DFT results

| Compound | Symmetry | Theory | Remark | net spin moment [μ_B/atom] |
|---|---|---|---|---|
| orthorhombic K3InP2 (potassium indium phosphide) | Ibam | r²SCAN | - | 0.0 |
| orthorhombic Y3RhP (yttrium rhodium phosphide) | Cmcm | r²SCAN | - | 0.1 |
| Li2HPO4 | Pmn21 | r²SCAN | - | 0.0 |
| rhombohedral KIn3S4 (potassium indium sulfide) | R-3m | r²SCAN | - | 0.0 |
| AlIrO4 | Cmmm | r²SCAN | - | 0.0 |
| cubic intermetallic TmPt2Al | Fm-3m | r²SCAN | 4f moments left out | 0.0 |
| hexagonal intermetallic DyPdHg | P-62m | GGA-PBE | 4f moments left out | 0.0 |
| monoclinic Rb2NbVO6 (rubidium niobium vanadium oxide) | P21/m | GGA-PBEsol | - | 0.0 |
| trigonal Ga2As2Te5 | P-3m1 | r2SCAN+rVV10 | - | 0.0 |
| rhombohedral Li2Cr3SnO8 (lithium chromium tin oxide) | R-3m | r²SCAN | the magnetic order is undecided | 0.0 |
| cubic intermetallic LuYHg2 | Fm-3m | GGA-PBE | - | 0.0 |
| Y4Pt3As4 | Imm2 | GGA-PBE | - | 0.0 |
| CaSO4·2H2O | C2/c | r²SCAN | - | 0.0 |
| tetragonal CsAlSiS4 | I-4 | r²SCAN | - | 0.0 |
| tetragonal TiRuCN | P4/mmm | DFT-LDA | - | 0.0 |
| monoclinic CsZr(OH)5 | Cm | r²SCAN | - | 0.0 |